{"formula": "Cu7 Ti1", "sg": "Fm-3m, cubic", "xc": "r2SCAN+rVV10", "formation energy [eV per atom]": 0.10}
{"formula": "ZnSiN2", "sg": "R-3m", "xc": "PBEsol+D3(BJ)", "remark": "doubtful: it includes the strain energy of another functional's geometry", "formation energy [eV per atom]": -0.59}
{"formula": "O10 Sn2 Ti1 Zn2 Zr1", "sg": "Cm, monoclinic", "xc": "HSE06 hybrid DFT", "formation energy [eV per atom]": -2.21}
{"formula": "Ge3 P4 Sn1", "sg": "C2/m, monoclinic", "xc": "PET-OMAD-S+D3(BJ) (machine-learned potential)", "formation energy [eV per atom]": 0.04}